[DFT-PBEsol] Fe3PtMn2 (space group Cmmm) (remark: doubtful): unit cell volume = 137.1 Å³, number of formula units Z = 2, volume per atom = 11.43 Å³
[DFT-r2SCAN] LaCoCuSi2 (space group P4/nmm): unit cell volume = 164.1 Å³, number of atoms in the cell = 10
[r2SCAN+rVV10] Cs2YInBr6 (space group P21/c): unit cell volume = 777.8 Å³, number of formula units Z = 2, volume per atom = 38.89 Å³
[DFT-PBEsol] Ag2TiCl6 (space group R-3): unit cell volume (hexagonal axes, Z = 3) = 613.8 Å³
[DFT-PBEsol] Pb4Sn2Se5Te (space group P3m1): unit cell volume = 341.5 Å³, number of formula units Z = 1
[DFT-PBEsol] CaZnHf2O6 (space group Imm2): unit cell volume = 242.2 Å³, number of atoms in the cell = 20
[MACE-MPA-0 (machine-learned potential)] Cu2Ti3TeP6O24 (space group R3): unit cell volume (hexagonal axes, 108 atoms) = 1445 Å³
[DFT-PBE] MgHgZnTe3 (space group P3m1): unit cell volume = 201.8 Å³, number of atoms in the cell = 6
[DFT (LDA)] Ga2Al2TeSe5 (space group Cm): unit cell volume = 459.8 Å³, number of atoms in the cell = 20
[r2SCAN+rVV10] cobaltite (CoAsS): unit cell volume (Z = 4) = 170.3 Å³
[PET-OMAD-S (machine-learned potential)] HfBi (space group P63/mmc): unit cell volume (8 atoms) = 205.3 Å³
[DFT-r2SCAN] Mn5Ga2Si (space group I4/mmm): unit cell volume (16 atoms) = 205.6 Å³, volume per atom = 12.85 Å³
[DFT-r2SCAN] LaPt2Si2 (space group P4/nmm): unit cell volume = 183.0 Å³, number of atoms in the cell = 10
[DFT-r2SCAN] PdHg4 (space group Im-3m): unit cell volume (Z = 2) = 248.0 Å³
[DFT-r2SCAN] BaCuPO4 (space group I-4): unit cell volume = 230.3 Å³, number of atoms in the cell = 14
[mBEEF] ZrNiSi (space group P-62m): unit cell volume = 132.3 Å³, number of atoms in the cell = 9, volume per atom = 14.70 Å³